First-principles data

Sc3Pd4Zn (R-3m) was studied in r2SCAN, where its colour CIELAB (L*) equals 70, its colour CIELAB (a*) equals 3, its colour CIELAB (b*) equals 17 and its colour CIELAB (C*) equals 18.
Within r2SCAN+rVV10, rhombohedral Tl$_2$O (R-3m) is found to have an electron density of states mass of 0.80 m_e, an effective density of conduction states at 300 K of 1.8e+19 per cm³, a distance to the next conduction band of 0.18 eV, a hole mass of 0.40 m_e, a hole density of states mass of 3.9 m_e and an effective density of valence states at 300 K of 1.9e+20 per cm³.
Negative charge carriers (e⁻) in tetragonal Hf$_3$Ir$_5$B$_2$ (P4/mbm) was studied in HSE06 + SOC, where its Seebeck coefficient at 600 K (doping 1e+18 per cm³) equals 0 μV/K, its Seebeck coefficient at 600 K (doping 1e+19 per cm³) equals 0 μV/K, its Seebeck coefficient at 600 K (doping 1e+20 per cm³) equals 0 μV/K and its Seebeck coefficient at 600 K (doping 1e+21 per cm³) equals 1 μV/K.
rhombohedral Ba$_4$La$_3$YTe$_8$ (R-3m) was studied in r2SCAN+rVV10, where its resistivity times mean free path along worst axis equals 28.8 ×10⁻¹⁶ Ω m².